formula & symmetry & system & theory & result \\
\hline
Pd$_{3}$Zn & Pm$\bar{3}$m & (001) plane strained biaxially by +1.5% & hybrid DFT (HSE06) & lowest optical phonon at the zone centre (negative if imaginary) 121.2 cm⁻¹ \\
YRuPdSi$_{2}$ & I$\bar{4}$m2 & - & DFT (r2SCAN) & electrons per atom (filled shells, Y 4d) 2.1; band centre from the Fermi level (filled shells, Y 4d) -2.85 eV; electrons per atom (filled shells, Ru 4d) 7.5; band centre from the Fermi level (filled shells, Ru 4d) -2.73 eV; electrons per atom (filled shells, Pd 4d) 9.2; band centre from the Fermi level (filled shells, Pd 4d) -4.58 eV \\
FeIr$_{5}$ & P$\bar{6}$2m & - & DFT (r2SCAN) & field gradient Vzz (Fe) 0.28 ×10²¹ V/m²; field gradient's asymmetry (Fe) 0.00 \\
TiSnO$_{4}$ & Cm & Sb at the Sn position (SbSn), Wyck. 2a, frac. coords. 0.68 0 0.65 & r2SCAN with HSE06 band edges & zero phonon line (hole capture at charge 0) 3.17 eV; relaxation energy (hole capture at charge 0) 0.64 eV; mean phonon energy (hole capture at charge 0) 80 meV; lower bound on the Huang Rhys factor (hole capture at charge 0) 8.0; classical barrier to nonradiative capture (hole capture at charge 0) 2.48 eV; emission peak if radiative (hole capture at charge 0) 2.53 eV \\